Calculated properties

BaY2Rh9 (R-3m) by r2SCAN => DOS at the Fermi level 0.97 per eV per atom